When Ti₃AlC₂ (P6₃/mmc) is calculated with MACE-MPA-0 (machine-learned potential), the cell volume V (12 atoms) is 152.3 Å³.
We ran HISS+SOC on Rh₃IrAl₄ (P4/mmm) and found that its unit cell volume is 103.9 Å³ and its number of atoms in the cell is 8.
We ran DFT (r2SCAN) on TaAg₃Zn₂ (P4/mmm) and found that its volume of the unit cell (6 atoms) is 96.71 Å³.
When SbTeI (C2/m) is calculated with r2SCAN+rVV10, the volume of the unit cell (Z = 4) is 428.3 Å³ and the volume per atom is 35.69 Å³.
When YAuCuIn (Imm2) is calculated with HSE12s, the volume of the conventional unit cell (8 atoms) is 158.7 Å³ and the volume per atom is 19.84 Å³.
When KCuPaTe₃ (Cmcm) is calculated with r2SCAN+rVV10, the volume of the conventional unit cell (24 atoms) is 765.4 Å³.
When Hf2Pb (I4/mmm) is calculated with hybrid DFT (HSE06), the unit-cell volume (6 atoms) is 134.9 Å³.
When FeSc2TaS6 (Cmc21) is calculated with r2SCAN+rVV10, the cell volume is 778.8 Å³ and the number of formula units Z is 4.